DFT results

formula  symmetry  functional  result
triclinic MnSnO5P  P-1, No. 2  r2SCAN+U  cell volume 187.0 Å³; number of atoms in the cell 16; volume per atom 11.69 Å³
YFe5Al7  Imm2  r2SCAN  cell volume 377.3 Å³; number of formula units Z 2; volume per atom 14.51 Å³
orthorhombic Zr2Rb3I7  Amm2, No. 38  r2SCAN+rVV10  cell volume 3061 Å³; number of formula units Z 6
orthorhombic Nb2ZrCN2  Immm, No. 71  PBEsol  cell volume (12 atoms) 135.5 Å³; volume per atom 11.29 Å³
NaTl-type CdLi  Fd-3m, No. 227  PBEsol  cell volume 289.1 Å³; number of atoms in the cell 16; volume per atom 18.07 Å³
cubic Bi4Ge3O12  I-43d, No. 220  BLYP  cell volume (76 atoms) 1288 Å³
K2AgP  Cmcm  HSE06  cell volume (Z = 4) 458.7 Å³
orthorhombic HgNaAs  Pnma, No. 62  r2SCAN  cell volume (12 atoms) 277.8 Å³